* Sr2Ir3AuGa4 in P-4m2: r2SCAN meta-GGA Sr 4d PDOS at EF (states/eV/Sr atom) 0.31, Ir 5d PDOS at EF (states/eV/Ir atom) 0.50, Au 5d PDOS at EF (states/eV/Au atom) 0.14, Ga 4s PDOS at EF (states/eV/Ga atom) 0.063, Ga 4p PDOS at EF (states/eV/Ga atom) 0.36
* Eu2PdZn in Pmc2_1: r2SCAN meta-GGA Eu 5d PDOS at EF (states/eV/Eu atom) 0.60, Eu 4f PDOS at EF (states/eV/Eu atom) 0.30, Pd 4d PDOS at EF (states/eV/Pd atom) 0.11, Zn 3d PDOS at EF (states/eV/Zn atom) 0.006
* PdGa6Ge2 in P-62m: r2SCAN meta-GGA Pd 4d PDOS at EF (states/eV/Pd atom) 0.18, Ga 4s PDOS at EF (states/eV/Ga atom) 0.16, Ga 4p PDOS at EF (states/eV/Ga atom) 0.21, Ge 4s PDOS at EF (states/eV/Ge atom) 0.071, Ge 4p PDOS at EF (states/eV/Ge atom) 0.35
* ScTiN2 in P4/mmm: r2SCAN meta-GGA Sc 3d PDOS at EF (states/eV/Sc atom) 0.17, Ti 3d PDOS at EF (states/eV/Ti atom) 0.76, N 2p PDOS at EF (states/eV/N atom) 0.085